DFT results

Task: estimate the r2SCAN+rVV10 result for orthorhombic calcium titanium oxide (Pnma, #62).
Answer: cell volume V 221.2 Å³, number of atoms in the cell 20 and volume per atom 11.06 Å³

Q: What does DFT-PBEsol give for LiScAuAl (F-43m, #216)?
A: The cell volume V (16 atoms) is 258.0 Å³.

Task: estimate the HSE06+D3 result for TlBiTeSe (R3m, #160).
Answer: cell volume V (hexagonal axes) 366.6 Å³, number of atoms in the cell 12 and volume per atom 30.55 Å³

Q: What does DFT (LDA) give for Ga4Te2SeS (P3m1, #156)?
A: The cell volume V (8 atoms) is 205.9 Å³.

Task: estimate the r2SCAN+rVV10 result for GaB2N2 (P-3m1, #164).
Answer: cell volume V (Z = 2) 107.5 Å³

Q: What does DFT (r2SCAN) give for CsIrS2 (P63/mmc, #194)?
A: The cell volume V is 179.7 Å³, the number of formula units Z is 2 and the volume per atom is 22.46 Å³.

Task: estimate the PET-MAD-S 1.6 (machine-learned potential) result for Cd4ZnSSe4 (R3m).
Answer: cell volume V (hexagonal axes) 805.8 Å³ and number of atoms in the cell 30

Q: What does DFT (r2SCAN) give for MgAl4SiP6 (P21)?
A: The cell volume V (24 atoms) is 494.9 Å³ and the volume per atom is 20.62 Å³.

Q: What does HSE06+D3 give for Al3GaTe10 (P1)?
A: The cell volume V (14 atoms) is 460.6 Å³.

Task: estimate the r2SCAN+rVV10 result for RbCsAu4P2 (F222).
Answer: cell volume V (32 atoms) 1018 Å³

Q: What does LAK give for Mg2ZnP2 (P3m1, #156)?
A: The cell volume V (5 atoms) is 98.25 Å³.

Task: estimate the DFT-PBEsol result for CsKPtF6 (F-43m).
Answer: cell volume V (Z = 4) 661.9 Å³